Calculated properties

ordered SrNi2Ge0.5Si0.5 (P-3m1) was studied in r2SCAN meta-GGA, where its abs(CQ) for Ge equals 65.4 MHz, its frequency of the uppermost Ge NQR line equals 10.9 MHz, its silicon electric field gradient (Vzz) equals 5.29 ×10²¹ V/m² and its ηQ(Si) equals 0.00.
Within r²SCAN+rVV10, AlAsS3 (C2/m) is found to have an abs(CQ) for As of 145 MHz and a frequency of the uppermost As NQR line of 73.0 MHz.
Within r2SCAN meta-GGA, LaMo2O7F (P2/c) is found to have an abs(CQ) for Mo of 6.44 MHz, a frequency of the uppermost Mo NQR line of 1.88 MHz, a fluorine electric field gradient (Vzz) of 1.61 ×10²¹ V/m² and a ηQ(F) of 0.02.
CoO5S (C2/c) was studied in r²SCAN+U, where its abs(CQ) for S equals 4.11 MHz and its frequency of the uppermost S NQR line equals 2.21 MHz.
Within r2SCAN meta-GGA, B2CsPt2 (C2/m) is found to have an abs(CQ) for B of 2.48 MHz and a frequency of the uppermost B NQR line of 1.26 MHz.
Within r2SCAN meta-GGA, CaF8Li2Zr (I-4) is found to have an abs(CQ) for Zr of 9.87 MHz and a frequency of the uppermost Zr NQR line of 2.96 MHz.
Within r2SCAN meta-GGA, BaGd2O10Si3 (P21/m) is found to have an abs(CQ) for Gd of 367 MHz and a frequency of the uppermost Gd NQR line of 194 MHz.
C8H16B2CaN4 (Ccce) was studied in r²SCAN+rVV10, where its abs(CQ) for B equals 0.501 MHz, its frequency of the uppermost B NQR line equals 0.283 MHz, its nitrogen electric field gradient (Vzz) equals -9.25 ×10²¹ V/m², its ηQ(N) equals 0.44, its abs(CQ) for N equals 4.57 MHz and its frequency of the uppermost N NQR line equals 3.93 MHz.
Within r2SCAN meta-GGA, Pd5ZnIn2 (Pbam) is found to have an abs(CQ) for In of 40.6 MHz and a frequency of the uppermost In NQR line of 6.75 MHz.
NbReSi (P-62m) was studied in r2SCAN meta-GGA, where its abs(CQ) for Re equals 793 MHz and its frequency of the uppermost Re NQR line equals 238 MHz.
Within r²SCAN+rVV10, BrI2LaNPu (C2/m) is found to have an abs(CQ) for N of 1.00 MHz, a frequency of the uppermost N NQR line of 0.967 MHz, a bromine electric field gradient (Vzz) of 6.59 ×10²¹ V/m², a ηQ(Br) of 0.12, an abs(CQ) for Br of 49.2 MHz and a frequency of the uppermost Br NQR line of 24.7 MHz.
C10H14Cl2CoN2O2 (P-1) was studied in r²SCAN+rVV10, where its abs(CQ) for Co equals 117 MHz, its frequency of the uppermost Co NQR line equals 24.1 MHz, its oxygen electric field gradient (Vzz) equals -14.8 ×10²¹ V/m², its ηQ(O) equals 0.63, its abs(CQ) for O equals 9.15 MHz and its frequency of the uppermost O NQR line equals 2.58 MHz.